Calculations on NaCaBiMoO6 [P21] with r²SCAN yield an E<sub>f</sub> of -2.23 eV/atom. Calculations on Ba<sub>5</sub>Re<sub>3</sub>O<sub>18</sub>N [P6<sub>3</sub>cm, No. 185] with r²SCAN yield an E<sub>f</sub> of -2.31 eV/atom.